r2SCAN+DMFT at 600 K with a fixed double counting predicts that FeRhIn₆ (Pmn2₁) (double counting: fixed, bands: r2scan, kelvin: 600) has a share of the density of states projected onto magnetic ions at the poorer gap edge in dynamical mean-field theory (0 if there is no gap or a wide band sets it) of 0.00 %.

r2SCAN+rVV10 gives a cubic BeTe(100)/orthorhombic SrBi₂Ta₂O₉(100) stack a minimum interfacial distance of 1.54 angstrom and a dipole-induced potential shift at the interface of -0.22 eV.

r2SCAN+rVV10 predicts that Ba₄Sn₂SO₇ (C2/m) (remark: doubtful) has a harmonic mean of the directional hole effective masses of 1.000 m0.

DFT (r2SCAN) gives SrZnO₂ (Pnma) an enthalpy of formation of -2.32 eV/atom.

DFT (r2SCAN) predicts that Ga2Ti2O7 (P21/c) has a Ga-projected mean phonon frequency of 232 cm-1, a Ti-projected mean phonon frequency of 367 cm-1 and an O-projected mean phonon frequency of 445 cm-1.

DFT (r2SCAN) gives TaV₆Al (Amm2) a N(E_F) including spin-orbit coupling of 1.06 per eV per atom and a spin-orbit-corrected cohesive energy E_coh of 4.95 eV/atom.

hybrid DFT (HSE06) gives F-43m ZnSe(110) on I-42d ZnSiAs2(110) (remark: not checked against measurements) a band offset VBM(ZnSe) − VBM(ZnSiAs₂) of -0.92 eV and a band offset CBM(ZnSe) − CBM(ZnSiAs₂) of -0.27 eV.

DFT (r2SCAN) gives LaOSe (Cmce) (at 300 K) a median group velocity of heat-carrying phonons along the direction of highest thermal conductivity of 2.2 km s⁻¹ and a τ_median of heat carriers along the axis of largest κ of 2.8 ps.

DFT (r2SCAN) gives NiRh₅S₈ (F4̄3m) an unscreened Drude plasma frequency ħω_p of 2.68 eV, a lowest volume plasmon energy E_p of 5.35 eV, a solar absorptance of an opaque sample of 52 %, a visible light transmission (VLT) through a 10 nm film of 26 % and an average imaginary part of the interband relative permittivity (800–2500 nm) of 17.

r2SCAN+rVV10 with HSE06 band edges gives hexagonal K₃P(101̄1) covered by cubic LiF(100) a band offset VBM(LiF) − VBM(K₃P) of -6.80 eV and a band offset CBM(LiF) − CBM(K₃P) of 4.18 eV.

r2SCAN+rVV10 gives RhSF (P3m1) (at 300 K) a wavenumber below which modes carry 50% of the heat in a polycrystal with 100 nm grains of 109 cm-1 and a wavenumber below which modes carry 90% of the heat in a polycrystal with 100 nm grains of 179 cm-1.

r2SCAN+rVV10 gives CaThP₂ (R3̄m) an effective mass of electrons of 0.29 m0.

r2SCAN+rVV10, against HSE06's band edges gives a substitutional Sb impurity at the Te site in Ag₂CdSiTeSe₃ (Cm) an energy separation between the deepest defect level and the nearest band edge of 0.40 eV, an E_C − E_D of 1.11 eV and a dopant acceptor level above the VBM of 0.81 eV.

DFT (r2SCAN) predicts that UFe₂Ge₂ (I4/mmm) has an on-site magnetic moment m_U of -2.46 Bohr magnetons and an on-site magnetic moment m_Fe of 2.78 Bohr magnetons.

r2SCAN+rVV10 gives Dy2NiSb4 (P-4m2) a density of 8.48 g cm⁻³, an energy above the lowest-energy combination of other phases of 21 meV per atom and a density of states at the Fermi level of 0.40 per eV per atom.

r2SCAN+rVV10 gives Rb₂NaI₃ (Immm) a hole effective mass along the a axis of 1.2 m0, a b-axis hole effective mass of 3.7 m0 and a m_h* along c of 4.5 m0.